First-principles data

According to PBEsol, AgF2H (P63/mmc) has a lowest zone-center optical phonon frequency (negative if imaginary) of 22.29 1/cm, an average high-frequency dielectric constant of 2.477, a static refractive index n(0) averaged over directions of 1.574 and a birefringence (n$_e$ − n$_o$) of 0.025.
According to r²SCAN, ScCuSrF$_6$ (P4mm) (remark: the magnetic order is undecided) has a maximum on-site magnetic moment of 0.79 μB, a magnetization of 0.03 T, an absolute spin polarisation at the Fermi level of 77 % and an E(lowest non-FM order) − E(FM) of 0.0 meV per magnetic atom.
At the r²SCAN+rVV10 level, the Bi$_2$BaS$_4$ (130) surface (Cmcm) (top layer BaS, then 2 S, from the bulk band edges) shows a surface ionisation energy of 4.7 eV.
According to r²SCAN, InPtF$_6$ (P$\bar{1}$) (temp. 300 K) has a cubic force at classical thermal amplitudes (% of harmonic) of 21, a percent 4-phonon contribution to τ⁻¹ of heat-carrying phonons of 15 and a coherences' conductivity κ$_C$ as a percentage of total lattice thermal conductivity of 6.
According to r²SCAN, Zn$_5$PtLa$_2$ (Cmcm) has a cell volume per atom of 20 Å³ per atom.
According to r²SCAN+D3(BJ), CsK$_2$SbO$_4$ (I$\bar{4}$) has an electron band mass of 0.48 mₑ.
At the r²SCAN level, AgBS$_2$ (I$\bar{4}$2d) shows a theoretical smallest direct band-gap energy E$_g$,dir of 2.52 eV.
According to r²SCAN, WTi$_3$N$_4$ (Pm$\bar{3}$m) has a Ti-3d N(E$_F$) per eV per Ti atom of 0.72, a W-5d N(E$_F$) per eV per W atom of 1.08 and a N-2p N(E$_F$) per eV per N atom of 0.15.
At the r²SCAN level, La2Au4ZnAl3 (P-4m2) shows a bulk modulus B of 101 GPa.
According to r²SCAN+rVV10 with HSE06 band edges, hexagonal lithium phosphide (0001) on a hexagonal tungsten disulfide (0001) substrate has a valence band discontinuity ΔE$_v$ (positive if higher in Li$_3$P) of 0.935 eV and a conduction band discontinuity ΔE$_c$ (positive if higher in Li$_3$P) of 0.716 eV.
According to r²SCAN, GaMg$_3$Ba$_2$Ge$_4$ (P$\bar{4}$m2) has a single-crystal elastic constant C11 of 78.5 GPa, a single-crystal elastic constant C12 of 39.4 GPa, a single-crystal elastic constant C13 of 28.0 GPa, a single-crystal elastic constant C33 of 93.3 GPa and a single-crystal elastic constant C44 of 29.2 GPa.
At the RPBE level, the Chevrel-phase lanthanum molybdenum sulfide (11$\bar{2}$0) surface shows an O adsorption energy (RPBE) of 0.13 eV, a C adsorption energy (RPBE) of 3.31 eV and a DFT-RPBE ΔΔE_ads(C − O) of 3.178 eV.